Calculated properties

| compound | space group | method | result |
|---|---|---|---|
| tetragonal CoNi | #141 | r2SCAN + SOC | Co orbital magnetic moment (spin quantization axis along c) 0.071 Bohr magnetons; Ni orbital magnetic moment (spin quantization axis along c) 0.036 Bohr magnetons; Co orbital moment for magnetization along the a axis 0.069 Bohr magnetons; Ni orbital moment for magnetization along the a axis 0.043 Bohr magnetons |
| rhombohedral Bi2Sb2S3 | #166 | vdW-DF-cx | magnetic moment per atom 0.00 Bohr magnetons per atom |